Task: estimate the MACE-MPA-0 (machine-learned potential) result for Hf2TiNi4Ge4 (Immm).
Answer: cell volume 323.0 Å³ and number of formula units Z 2

Task: estimate the DFT-PBEsol result for half-Heusler TaIrGe.
Answer: volume of the conventional unit cell (12 atoms) 211.6 Å³

Q: What does r2SCAN+U give for Ni1 O6 Rb3 (P-1)?
A: The conventional cell volume is 396.2 Å³ and the number of formula units Z is 2.

Q: What does DFT-PBE give for AlAg (P4/mmm)?
A: The volume of the conventional unit cell is 102.4 Å³ and the number of atoms in the cell is 6.